Calculations on gold hafnium nitride (AuHfN) (#139) with r²SCAN yield an Au 5d PDOS at EF (states/eV/Au atom) of 0.040, a Hf 5d PDOS at EF (states/eV/Hf atom) of 0.22 and a N 2p PDOS at EF (states/eV/N atom) of 0.046.
With r²SCAN, we obtain for SrRuAsF (P4/nmm) a Sr 4d PDOS at EF (states/eV/Sr atom) of 0.057, a Ru 4d PDOS at EF (states/eV/Ru atom) of 0.59, an As 4s PDOS at EF (states/eV/As atom) of 0.002, an As 4p PDOS at EF (states/eV/As atom) of 0.11 and a F 2p PDOS at EF (states/eV/F atom) of 0.002.
With r²SCAN, we obtain for ScAsSe (#139) a Sc 3d PDOS at EF (states/eV/Sc atom) of 0.052, an As 4s PDOS at EF (states/eV/As atom) of 0.018, an As 4p PDOS at EF (states/eV/As atom) of 0.14 and a Se 4p PDOS at EF (states/eV/Se atom) of 0.086.
Calculations on intermetallic CoNi (#129) with r²SCAN yield a Co 3d PDOS at EF (states/eV/Co atom) of 0.69 and a Ni 3d PDOS at EF (states/eV/Ni atom) of 0.81.
Calculations on intermetallic Ag2Au3Sn2 (#12) with r²SCAN yield an Ag 4d PDOS at EF (states/eV/Ag atom) of 0.055, an Au 5d PDOS at EF (states/eV/Au atom) of 0.087, a Sn 5s PDOS at EF (states/eV/Sn atom) of 0.079 and a Sn 5p PDOS at EF (states/eV/Sn atom) of 0.54.
With r²SCAN, we obtain for Eu2TlIn3 (P3m1) a Eu 5d PDOS at EF (states/eV/Eu atom) of 0.16, a Eu 4f PDOS at EF (states/eV/Eu atom) of 0.13, a Tl 6s PDOS at EF (states/eV/Tl atom) of 0.014, a Tl 6p PDOS at EF (states/eV/Tl atom) of 0.072, an In 5s PDOS at EF (states/eV/In atom) of 0.014 and an In 5p PDOS at EF (states/eV/In atom) of 0.075.
Calculations on manganese titanium nitride (MnTiN2) (#62) with r²SCAN yield a Mn 3d PDOS at EF (states/eV/Mn atom) of 0.36, a Ti 3d PDOS at EF (states/eV/Ti atom) of 0.45 and a N 2p PDOS at EF (states/eV/N atom) of 0.086.
Calculations on dysprosium platinum silicide (DyPtSi) (#62) with r²SCAN yield a Dy 5d PDOS at EF (states/eV/Dy atom) of 0.48, a Pt 5d PDOS at EF (states/eV/Pt atom) of 0.24 and a Si 3p PDOS at EF (states/eV/Si atom) of 0.37.
Calculations on barium rhodium arsenide (Ba2RhAs) (#38) with r2SCAN+rVV10 yield a Ba 5d PDOS at EF (states/eV/Ba atom) of 0.15, a Rh 4d PDOS at EF (states/eV/Rh atom) of 0.18, an As 4s PDOS at EF (states/eV/As atom) of 0.001 and an As 4p PDOS at EF (states/eV/As atom) of 0.11.
With r²SCAN, we obtain for intermetallic Sc3RhAl3Sn2 (#189) a Sc 3d PDOS at EF (states/eV/Sc atom) of 0.55, a Rh 4d PDOS at EF (states/eV/Rh atom) of 0.23, an Al 3p PDOS at EF (states/eV/Al atom) of 0.14, a Sn 5s PDOS at EF (states/eV/Sn atom) of 0.009 and a Sn 5p PDOS at EF (states/eV/Sn atom) of 0.082.
With r²SCAN, we obtain for YMn2Si2C (#123) an Y 4d PDOS at EF (states/eV/Y atom) of 0.32, a Mn 3d PDOS at EF (states/eV/Mn atom) of 0.49, a Si 3p PDOS at EF (states/eV/Si atom) of 0.15 and a C 2p PDOS at EF (states/eV/C atom) of 0.19.
With r²SCAN, we obtain for intermetallic VOs (#221) a V 3d PDOS at EF (states/eV/V atom) of 1.03 and an Os 5d PDOS at EF (states/eV/Os atom) of 0.44.
With r2SCAN+rVV10, we obtain for calcium antimonide (CaSb2) (#11) a Ca 3d PDOS at EF (states/eV/Ca atom) of 0.11, a Sb 5s PDOS at EF (states/eV/Sb atom) of 0.024 and a Sb 5p PDOS at EF (states/eV/Sb atom) of 0.21.
Calculations on intermetallic Ti3Pd4Sn2 (#164) with r²SCAN yield a Ti 3d PDOS at EF (states/eV/Ti atom) of 0.81, a Pd 4d PDOS at EF (states/eV/Pd atom) of 0.21, a Sn 5s PDOS at EF (states/eV/Sn atom) of 0.014 and a Sn 5p PDOS at EF (states/eV/Sn atom) of 0.19.
With r²SCAN, we obtain for silver magnesium indium sulfide (Ag2MgInS4) (#82) an Ag 4d PDOS at EF (states/eV/Ag atom) of 0.90, an In 5s PDOS at EF (states/eV/In atom) of 0.009, an In 5p PDOS at EF (states/eV/In atom) of 0.051 and a S 3p PDOS at EF (states/eV/S atom) of 1.18.